DFT results

- Bi2ScAlO6 (P4/mmm, no. 123): DFT-PBE volume of the conventional unit cell (Z = 1) 123.4 Å³
- Sn2PbSeTe2 (P3m1): DFT (LDA) volume of the unit cell 176.1 Å³, number of formula units Z 1, volume per atom 29.35 Å³
- Hg8Te7S (F-43m, no. 216): r2SCAN+rVV10 unit cell volume (64 atoms) 2146 Å³, volume per atom 33.53 Å³
- YBi2O3Cl3 (C2/m, no. 12): r2SCAN+D4 unit cell volume 663.5 Å³, number of formula units Z 4
- bismuth selenochloride (R3m, no. 160): r2SCAN+D3(BJ) volume of the unit cell (hexagonal axes, Z = 3) 270.2 Å³
- Pt6CoNiSi8 (Cm): DFT-PBEsol unit cell volume (Z = 2) 451.0 Å³, volume per atom 14.09 Å³
- Nb2Mo2Se5Te3 (P3m1, no. 156): rVV10 cell volume 289.1 Å³, number of formula units Z 1, volume per atom 24.09 Å³
- Ba3SrSi8 (P-3m1): DFT (r2SCAN) unit-cell volume (12 atoms) 301.4 Å³
- Na5TiNb3O12 (P3, no. 143): DFT (r2SCAN) unit cell volume 253.5 Å³, number of formula units Z 1
- Hf3Se (I-4): DFT-PBEsol cell volume (Z = 8) 621.7 Å³
- AlSbO3 (P2_12_12_1, no. 19): r2SCAN+rVV10 cell volume (20 atoms) 302.4 Å³
- HfTa2NbC4 (P4/mmm): SevenNet-l3i5 (machine-learned potential) unit cell volume 92.89 Å³, number of formula units Z 1, volume per atom 11.61 Å³